Computed values

r²SCAN+rVV10 predicts that Pb2CsClF4 in P4mm, tetragonal has a net magnetic moment of 0.00 μB per atom. PET-OMat-S (machine-learned potential) gives MgZnO2 in P3m1 (-2% biaxial strain in the (0001) plane) a volume of 12.0 Å³ per atom. r²SCAN hyperfine tensors in a cluster-correlation expansion (single nuclei) gives NV⁻ in strained 3C-SiC (ε = (+1.2, +1.2, 0)%, [¹³C] = 3%, [²⁹Si] = 0.58%) a Ramsey time T2* of 1.02 µs. DFT (PBEsol) predicts that ordered W0.5Mo0.5GeSi in P4mm, tetragonal has a calculated band gap of 0.00 eV. DFT (r2SCAN) predicts that cesium sodium bismuth iodide (Cs2NaBiI6) in I4/m, tetragonal has a density of 4.48 g/cm³, an energy above competing phases of 13 meV/atom and a cohesive energy of 2.47 eV/atom. hybrid DFT (HSE06) gives hafnium dioxide in I41/amd, tetragonal (in the TiO2 lattice) a calculated smallest direct gap of 6.386 eV. In experiments on unstrained HfO2 (phase not stated), the smallest direct gap is 5.9 eV. hybrid DFT (HSE06) predicts that mercury zinc chloride (Hg2ZnCl4) in Pnma, orthorhombic has a calculated band gap of 3.18 eV. DFT (r2SCAN) gives the La-Pt-Sn compound LaPt2Sn2 in P4/nmm, tetragonal a formation energy of -0.98 eV per atom. hybrid DFT (HSE06) gives As2Xe in P63/mmc, hexagonal a calculated least direct gap of 1.72 eV. r²SCAN+rVV10 predicts that Tl3OBr in Pmma, orthorhombic has a density-of-states mass of the electrons of 0.30 mₑ, an electron mass in the lightest direction of 0.13 mₑ, an electron mass in the heaviest direction of 0.50 mₑ, an electrons' distance to the next band at their edge of 0.98 eV, a density-of-states mass of the holes of 0.40 mₑ and a hole mass in the lightest direction of 0.26 mₑ. hybrid DFT (HSE06) predicts that barium calcium silicide (BaCaSi) in P4/nmm, tetragonal has a calculated band gap of 0.46 eV. r²SCAN+U+rVV10 fit to orders, Monte Carlo gives CrMn2BrCl5 in Pmn21, orthorhombic (transition: Néel) a Néel temperature by the fit to orders of 76 K. DFT (r2SCAN) predicts that calcium lead palladium oxide (CaPb2PdO6) in Cmmm, orthorhombic has a transmittance of daylight through a film 200 nm thick of 4 %. r²SCAN+rVV10 gives CH3NH3F in R3m, rhombohedral a density of 1.16 g/cm³, an energy above competing phases of 68 meV/atom and a cohesive energy of 3.69 eV/atom. PBE+D3(BJ) predicts that a 2D slab of WSSe in P-3m1, trigonal (3-layer) has a cleavage energy of 0.60 J/m². rSCAN gives ScInN2 in P-4m2 (-1% biaxial strain in the (001) plane) a volume of 14.9 Å³ per atom. PET-MAD-S 1.6 (machine-learned potential) gives Ga2AlN3 in I-4m2 (-0.5% biaxial strain in the (001) plane) an energy relative to the unstrained cell of 0.484 meV/atom and a mean in-plane stress, positive in tension of -1.415 GPa. r²SCAN+U+rVV10 gives Mn7S2Cl10 in P-3m1 a formation energy of -1.52 eV per atom. PET-MAD-S 1.6 (machine-learned potential) predicts that a (100) slab of Ru-Ir compound RuIr5 in C2/m, monoclinic (6.6 Å thick layer) has a surface energy of 2.52 J/m². DFT (r2SCAN) gives TaNbRu2 in P4/mmm a lowest optical phonon at the zone centre (negative if imaginary) of 105.5 cm⁻¹. the Bethe-Salpeter equation (on r²SCAN's bands) gives mercury beryllium bromide (HgBeBr4) in P-42c, tetragonal a binding energy of the lowest singlet exciton by the Bethe-Salpeter equation of 0.325 eV, a height of the first bright exciton above the lowest singlet of 0.000 meV, a best-polarised oscillator strength of the first bright exciton of 2.3 per nm³ and a height of the lowest singlet exciton above the lowest triplet of 324.3 meV. DFT (LDA) gives a sheet of SnSiS2Te2 in Pm (2 layers) a cleavage energy of 0.22 J/m². an optimally tuned hybrid (PBE-based) predicts that ordered Mg0.5Hg0.5O in R-3m, rhombohedral has a tuned share of exact exchange at short range of 25.3 % and a spread of the Wannier function that it's tuned on of 0.93 Å². PET-OMAD-S (machine-learned potential) gives lutetium titanium nitride (Lu3TiN4) in Pm-3m, cubic a formation energy of -1.64 eV per atom. r²SCAN+U gives actinium nickel cobalt oxide (Ac2NiCoO6) in P-3m1, trigonal a formation energy of -2.50 eV per atom. SCAN gives cubic BAs in F-43m (+1.5% uniaxial strain along [111]) a hole mass (harmonic mean over directions) of 0.230 m_e, an energy relative to the unstrained cell of 3.192 meV/atom and a uniaxial stress, positive in tension of 5.047 GPa. DFT (PBEsol) predicts that cubic antiperovskite K3IO has a calculated band gap of 1.08 eV. r²SCAN+rVV10 gives manganese vanadium oxide (MnVO4) in I41md, tetragonal a density of 4.97 g/cm³, an energy above competing phases of 3 meV/atom, a cohesive energy of 5.69 eV/atom and a states at Fermi level of 0.01 per eV per atom. DFT (r2SCAN) predicts that PtIn2 in Fm-3m has a resistivity at 300 K of 5.8 μΩ cm. DFT (r2SCAN) predicts that ordered Ta1.5Nb0.5GaC in P3m1, trigonal has a density of 11.66 g/cm³, a cohesive energy of 6.99 eV/atom and a states at Fermi level of 0.38 per eV per atom. a calculation of effective masses (r²SCAN on HSE06's structure, without spin-orbit coupling) predicts that Li8GeO6 in C2 has a mean hole mass of 4.66 mₑ, a density-of-states mass of the electrons of 0.68 mₑ, an electron mass in the lightest direction of 0.63 mₑ, an electron mass in the heaviest direction of 0.78 mₑ, an electrons' distance to the next band at their edge of 1.48 eV and a density-of-states mass of the holes of 10.05 mₑ. DFT (LDA) gives a 2D slab of ordered Hf0.5Zr0.5Se2 (uniaxially strained by +3% along a shortest lattice vector) a hole mass (harmonic mean over directions) of 0.152 m_e.